Calculated properties

| crystal | symmetry | method | remark | result |
|---|---|---|---|---|
| GaZnAsS | #160 | r2SCAN | - | total magnetic moment 0.00 μB per formula unit |
| Pt2Te3 | #166 | optB86b-vdW | - | magnetic moment per formula unit 0.00 μB |
| Cu2RuO4 | P-1 | r2SCAN | - | net magnetic moment 0.15 μB/formula unit |
| ThSrAsP | #160 | r2SCAN+rVV10 | - | total moment μ_tot 0.00 μB per formula unit |
| Y3CsTe4 | #166 | PBEsol | - | total spin moment 0.00 μB/formula unit |
| Pd9RhMg2 | #123 | r2SCAN | - | total spin moment per formula unit 0.00 μB |
| RhLaBa2O6 | #12 | r2SCAN | - | M_tot per f.u. 2.0 μ_B |
| wurtsalt ZrZnN2 | - | SCAN | - | magnetic moment per formula unit 0.00 μB |
| RbCu4PoS2 | R-3m | r2SCAN | - | magnetic moment per formula unit 0.00 μB |
| CuSr2PoO6 | #87 | r2SCAN | - | total spin moment per formula unit 1.0 μB |
| Ag3Ge2 | C2/m | r2SCAN | - | magnetic moment 0.00 μB/formula unit |
| V2Ti2NiN3 | #164 | r2SCAN | the magnetic order is undecided | net moment 1.27 μB/formula unit |
| CsLuSeO3I2 | #11 | HSE06 | - | total spin moment per formula unit 0.00 μB |
| Pb4InZr27Ba4 | #123 | r2SCAN | - | total magnetic moment per formula unit 0.00 μB |
| MnBaO2 | #166 | r2SCAN+rVV10 | other calculations of this phase find no net moment | total spin moment 5.0 μB per formula unit |
| GaVFe2 | #225 | r2SCAN+rVV10 | - | net magnetic moment 0.00 μB per formula unit |
| Al3Pd2Gd | #191 | r2SCAN | - | magnetic moment 0.00 μB per formula unit |
| GaZnPt | #62 | r2SCAN+rVV10 | - | M_tot per f.u. 0.00 μ_B |
| FeNiK2F7 | #74 | PBE+U | another spin order may be lower | total spin moment 3.00 μB/formula unit |
| CaCsSb | #129 | HSE06+D3 | - | net magnetic moment 0.00 μB per formula unit |
| NiCs2O2 | #139 | r2SCAN+U | - | total magnetic moment 0.00 μB per formula unit |
| Al8RuOs2Fe | #6 | rMGGAC | another spin order may be lower | magnetic moment per formula unit 1.53 μB |
| Cd4Te2SeS | #6 | r2SCAN+rVV10 | - | magnetic moment per formula unit 0.00 μB |
| IrPb2 | I4/mmm | PBE | - | magnetic moment 0.25 μB/formula unit |